Simulation summary

film of RhTi on a-ZrO2 / r2SCAN with HSE06 band edges (remark: a learned potential made the glass; doubtful) / p-type Schottky barrier 3.89 eV
TaTi on amorphous ZrO2 / r2SCAN with HSE06 band edges (remark: a learned potential made the glass; doubtful) / p-type Schottky barrier 4.079 eV
a-Ba0.6Al0.4O0.73N0.31/GaN / r2SCAN with hybrid band edges (remark: a learned potential made the glass) / valence band offset (VBO, barrier for holes) -0.75 eV
film of TiZr on a-ZrO2 / r2SCAN with HSE06 band edges (remark: a learned potential made the glass; doubtful) / p-type Schottky barrier 4.195 eV
a-Al0.8Hf0.2O0.97N0.42/GaN / r2SCAN with hybrid band edges (remark: a learned potential made the glass) / valence band offset (VBO, barrier for holes) 0.286 eV
film of largely disordered CaRu on a-ZrO2, with 2 O/nm² at the interface / r2SCAN with HSE06 band edges (remark: a learned potential made the glass; doubtful) / p-type Schottky barrier 4.33 eV
film of Ba3Al on a-SiO2 / r2SCAN with HSE06 band edges (remark: a learned potential made the glass; doubtful) / p-type Schottky barrier 6.44 eV
BiCd on amorphous Al2O3 / r2SCAN with HSE06 band edges (remark: a learned potential made the glass; doubtful) / p-type Schottky barrier 4.28 eV
a-Mg0.6Sr0.4O0.61N0.26/GaN / r2SCAN with hybrid band edges (remark: a learned potential made the glass) / valence band offset (VBO, barrier for holes) -0.791 eV
crystalline Lu on amorphous Al2O3 / r2SCAN with HSE06 band edges (remark: a learned potential made the glass; doubtful) / p-type Schottky barrier 5.05 eV
film of Ti3In on a-ZrO2 / r2SCAN with HSE06 band edges (remark: a learned potential made the glass; doubtful) / p-type Schottky barrier 4.08 eV
film of largely disordered Zn3Ti on a-HfSiO4, with 2 O/nm² at the interface / r2SCAN with HSE06 band edges (remark: a learned potential made the glass; doubtful) / p-type Schottky barrier 4.652 eV